Calculated properties

Crystal, Symmetry, Method, Result
BaGeIn₂Mg, Imm2, r2SCAN, mean atoms-in-molecules (AIM) basin volume for Ba 29.1 Å³; mean atoms-in-molecules (AIM) basin volume for Mg 8.8 Å³; mean atoms-in-molecules (AIM) basin volume for In 32.6 Å³; mean atoms-in-molecules (AIM) basin volume for Ge 34.7 Å³
ScZr₇, Immm, r2SCAN, elastic constant C44 43.4 GPa; elastic constant C55 35.5 GPa; elastic constant C66 43.3 GPa
CdSe, Pa3̄, HSE06, magnetization M 0.00 μ_B/atom
Au₃Zr₅, P4/mmm, r2SCAN, avg. Bader charge (Au) -1.56 e
O₆Ti₂Zr, Cm, r2SCAN, elastic constant C46 -5.9 GPa
FeMnTiV, P4mm, r2SCAN, interband part of Im ε(ω) at a photon energy of 0.5 eV 51; interband part of Im ε(ω) at a photon energy of 0.75 eV 46; interband part of Im ε(ω) at a photon energy of 1 eV 31; interband part of Im ε(ω) at a photon energy of 1.25 eV 26; interband part of Im ε(ω) at a photon energy of 1.5 eV 23; interband part of Im ε(ω) at a photon energy of 2 eV 18
CoO₇Rb₂V₂, P4̄2₁m, r²SCAN+U, theoretical smallest valence-to-conduction band separation at the same k-point 2.81 eV
Ca2SbAt, R-3m, r²SCAN+rVV10, energy above the convex hull 6 meV atom⁻¹; volumetric mass density 4.83 g cm⁻³; formation energy with SOC -1.324 eV/atom